crystal & symmetry & system & theory & remark & result \\
\hline
NiCu3 & I4/mmm & (100) surface, 5.3 Å film & r2SCAN+rVV10 & - & WF 4.8 eV \\
NbZr$_2$CN$_2$ & I4mm & - & PBEsol & - & minimum optical phonon frequency ω$_{min}$ at the Γ point (imaginary modes negative) 163.0 cm⁻¹ \\
Sr$_2$Ni$_3$AgSb$_4$ & P$\bar{4}$m2 & - & r²SCAN & - & atomic volume 22 Å³/atom \\
Cs4Pa3UO12 & Im-3m & - & HSE06 & - & calculated energy band gap 4.0 eV \\
SnTaNbO6 & Cm & - & r²SCAN & - & refractive index n for polarisation along θ = 41° from z, φ = 180° from x 2.084; refractive index for light polarized along the b axis 2.163; refractive index n for polarisation along θ = 49° from z, φ = 0° from x 2.312 \\
NaAg$_2$AlF$_6$ & Fm$\bar{3}$m & - & PET-OMat-S (machine-learned potential) & - & atomic volume 13 Å³/atom \\
Sr3FeTiO7 & I4mm & - & r2SCAN+U & - & spin polarization of the current 100 % \\
Ag$_2$MgHgCl$_6$ & R3 & - & r2SCAN shifted to the HSE06 gap & - & long-wavelength index of refraction 1.94; high-frequency relative permittivity 3.77; n(589 nm) 2.01; birefringence in the long-wavelength limit 0.046; optical birefringence at 589 nm 0.056; optical absorption edge at 1 μm⁻¹ (direct transitions only) 3.19 eV \\
Pd$_2$VSe$_3$ & P2$_1$/m & - & r2SCAN+rVV10 & - & ΔH$_f$ -0.5 eV atom⁻¹ \\
La$_3$Cu$_3$Au & Imm2 & - & r²SCAN & - & closest Cu–Cu contact distance 2.51 Å; minimum Cu–Au interatomic distance 2.63 Å; minimum La–Cu interatomic distance 3.01 Å; minimum La–Au interatomic distance 3.15 Å \\
Ti$_2$MnCoPt$_2$Al$_2$ & P$\bar{4}$m2 & - & r²SCAN & - & Fermi-level DOS including spin-orbit effects 0.14 per eV per atom; cohesive energy E$_c$ including the spin-orbit interaction 5.12 eV atom⁻¹ \\
Al1 Ca3 Ga1 Si2 & Imm2, orthorhombic & - & r²SCAN & - & small-sphere absorption in water over the 400–700 nm range 12 μm²/μm³; small-sphere absorption in water over the 700–1350 nm range 5.4 μm²/μm³ \\
MnCu3 & Pm-3m & (110) surface, ending in MnCu over 2 Cu and, on the other side, ending in 2 Cu over MnCu & r²SCAN & - & mean E$_{surf}$ 1.71 J/m2; average tensile surface stress (τ$_{11}$ + τ$_{22}$)/2 1.4 N/m \\
Sr2Zn2In & Cmmm & - & r²SCAN & - & density of states at the Fermi level 0.49 per eV per atom \\
CSi3 & P2/m & - & r²SCAN & - & atomic volume 15 Å³/atom \\
monoclinic AlWO$_4$(20$\bar{1}$) grown on tetragonal CdSnP$_2$(101) & - & - & r2SCAN+rVV10 & - & W$_{sep}$ 0.55 J/m2; shortest interatomic distance across the interface 1.74 Å; dipole-induced potential shift at the interface 0.49 eV \\
Y$_2$(CN$_2$)$_3$ & R$\bar{3}$c & for T = 300 K & r²SCAN & - & upper cut-off frequency enclosing 50% of the integrated spectral thermal conductivity κ(ω) for 100 nm grains 63 cm⁻¹ \\
FeIBr & P$\bar{1}$ & - & r2SCAN+U+rVV10 shifted to the HSE06 gap & - & long-wavelength index of refraction 1.97; high-frequency relative permittivity 3.88; n(589 nm) 2.04; birefringence in the long-wavelength limit 0.075; optical birefringence at 589 nm 0.093; Abbe number 18 \\
Cs$_2$CuBr$_3$ & C2/c & - & r2SCAN+rVV10 & - & effective hole mass 2° away from the [101] direction 4.7 m₀; effective hole mass parallel to b 12 m₀; effective hole mass 8° away from the [10$\bar{1}$] direction 47 m₀ \\
Al-on-Ge or Al-on-Si substitutional defect at the interface of SiO$_2$ on (001) Si$_{0.75}$Ge$_{0.25}$ & - & 1.66×10¹⁴ cm⁻² & HSE06 & includes band bending; an idealized interface; this method failed its lab check & upward shift of the SiO$_2$ band edges relative to those of Si$_{0.75}$Ge$_{0.25}$ caused by the dopant 0.73 eV \\
CaBePu$_2$N$_4$ & Cmcm & - & r²SCAN & - & average Bader volume of Ca 13.2 Å³; average Bader volume of Be 1.8 Å³; average Bader volume of Pu 16.3 Å³; average Bader volume of N 15.3 Å³ \\
Ca$_2$CdAs$_2$ & Cmc2$_1$ & for T = 300 K & r2SCAN+rVV10 & - & median heat-carrier MFP 36 nm; v$_{median}$ of heat-carrying phonons 2.3 km s⁻¹; median relaxation time of heat-carrying phonons 12 ps \\
ZnGeTeO6 & P312 & - & r2SCAN+U, scaled to measurement & - & Mn²⁺ luminescence energy from r2SCAN+U 2.04 eV \\
SC16 CuCl & - & electron carriers & HSE06 + spin-orbit coupling & - & S (300 K, doping 1e+18 cm⁻³) -338 uV/K; S (300 K, doping 1e+19 cm⁻³) -156 uV/K; S (300 K, doping 1e+20 cm⁻³) -43 uV/K \\